Calculated properties

According to r2SCAN meta-GGA, Co1 Rb1 S3 Zr1 [P2<sub>1</sub>/m, #11] has a hole mass (along b) of 2.2 m_e, a hole mass (at 19° from the normal to the ab plane) of 29 m_e and a hole mass (at 19° from a) of 35 m_e.

According to r²SCAN, from the optical spectrum, La2 Pb1 Se1 [P4/mmm, #123] (wavelength: 633, thickness: 10) has a plasma energy of the free electrons of 2.20 eV.

According to r²SCAN with HSE06's shift, amorphous Ge14Si6Te61Se19 (remark: a learned potential made the glass) has a refractive index at 1550 nm of 3.954.

According to r2SCAN meta-GGA, Cr1 In1 Ti2 [P4/mmm, #123] has a unscreened plasma energy of free electrons of 2.96 eV, a least unscreened plasma energy over polarisations of 1.40 eV, a lowest plasmon of 14.44 eV, a sunlight absorbed by an opaque piece of 46 %, a daylight through a 10 nm film of 16 % and a width of hyperbolic range of 0.00 eV.

According to r2SCAN meta-GGA, N2 Se1 Th2 [P-3m1, #164] has a gap slope with pressure of -9.8 meV/GPa, a calculated gap slope with log volume of 1.20 eV, a calculated least direct gap slope with log volume of -1.31 eV and a hydrostatic bulk modulus of 122 GPa.

At the r²SCAN+U level, TlMgCrF6 [Ima2] shows an electron mass (along c) of 0.90 m_e.

According to DFT (PBEsol), Nb1 P1 Se1 [Immm, #71] has a net moment of 0.00 μB/atom.

According to r2SCAN meta-GGA, Ag2 Cr2 Mn1 S6 [C2/m, #12] (T/K = 300) has a cubic forces at classical thermal displacements percent of harmonic of 17, a four phonon percent of heat carrying phonons scattering of 15 and a tunnelling percent of conductivity of 3.

At the r2SCAN meta-GGA level, Ag1 Mg1 Pd4 [Cmmm, #65] shows a resistivity times mean free path along worst axis of 14.3 ×10⁻¹⁶ Ω m².

At the DFT-LDA level, YGaO3 [R3c] shows a hole mass (harmonic mean over directions) of 2.388 m_e, a shear modulus (Hill average) of 75.77 GPa, a Young's modulus (Hill average) of 198.9 GPa, a highest zone-centre vibration of the computed cell of 720.8 cm⁻¹, an energy of mixing from Ga2O3 and Y2O3 in the R-3c structure of 1.351 meV/atom and a Poisson's ratio (Hill average) of 0.312.

According to r²SCAN+rVV10, Sb2 Sn1 Zn2 [I4cm, #108] has an electrons per atom (filled shells, Sb 5s) of 1.8, a band centre from the Fermi level (filled shells, Sb 5s) of -9.17 eV, an electrons per atom (filled shells, Sb 5p) of 4.1 and a band centre from the Fermi level (filled shells, Sb 5p) of -2.54 eV.

At the DFT (PBEsol) level, an In atom occupying an As lattice site in As1 Cu3 S4 [P-43m, #215] (1 of 4 replaced) shows a density of states within about 0.4 eV of the Fermi level of 0.431 states/eV per atom.

According to r2SCAN meta-GGA, Pt5Au3 [Pmmm] has a states at the Fermi level of 0.97 per eV per atom.

At the HSE06+SOC level, electrons in digallium pentatelluride (Ga<sub>2</sub>Te<sub>5</sub>) [Cc, #9] shows a highest power factor over relaxation time (300 K) of 15 ×10¹⁰ W/(m K² s), a highest power factor over relaxation time (600 K) of 26 ×10¹⁰ W/(m K² s) and a highest power factor over relaxation time (900 K) of 34 ×10¹⁰ W/(m K² s).

At the r²SCAN+rVV10 level, C<sub>20</sub>H<sub>16</sub>Cu<sub>2</sub>N<sub>4</sub>O<sub>21</sub>V<sub>8</sub> [P-1, #2] shows a site moments (Cu) of 0.64 μB.

According to r2SCAN meta-GGA, As4 In6 P1 Sb1 [P3m1, #156] (remark: without LO-TO splitting) has a top optical phonon of 310 cm-1.